First-principles data

Hg-1212 (Hg-1212), (001) face, terminated by O over Ba by DFT (r2SCAN) => vacuum work function 3.01 eV
TiAg2In (Fm-3m) by WC (remark: doubtful: it includes the strain energy of another functional's geometry) => heat of formation -0.04 eV/atom
K2CrSnBr6 (P21/c) by r2SCAN+U+rVV10 => mean Bader basin volume V_Bader of K 21.4 Å³, mean Bader basin volume V_Bader of Cr 12.5 Å³, mean Bader basin volume V_Bader of Sn 23.1 Å³, mean Bader basin volume V_Bader of Br 38.3 Å³
YRu2Ga2C (P4/mmm), at the lattice parameters of YFe2Ga2C by hybrid DFT (HSE06) => computed bandgap 0.00 eV
MgCdSe2 (Pna2_1), temperature: 300 by DFT (r2SCAN) => lattice thermal conductivity along the c axis at 300 K (BTE, r2SCAN) 5.33 W/m-K, relative increase in r²SCAN κ_lat at T = 300 K on removing phonon-isotope scattering 2.36 %
R-3m Sb2Te3(0001) on P63/mmc MoS2(0001) by r2SCAN+rVV10 => interface separation energy 0.28 J m-2, shortest film–substrate distance 3.57 angstrom, dipole potential step across the interface -0.15 eV
BaScO(AsO4) (C2/c) by DFT (r2SCAN) => hull distance 62 meV per atom, atomization energy per atom 5.62 eV/atom, density 4.75 g cm⁻³
tetragonal Ni2B(101)/trigonal CaZn2As2(10-11) stack by r2SCAN+rVV10 (remark: this method failed a lab check: work of separation) => interface separation energy 2.19 J m-2